Compound & Symmetry & Method & Electron effective mass mn* (density of states) [mₑ] & Effective density of states in the conduction band at 300 K [per cm³] & E_CB2 − E_CB1 [eV] & Effective hole mass [mₑ] & Density-of-states mass md* for holes [mₑ] & NV (300 K) [per cm³] \\
\hline
C15H15N3O5Zn & P-1 & r2SCAN+rVV10 & 12 & 1e+21 & 0.00 & 5.1 & 7.0 & 4.7e+20 \\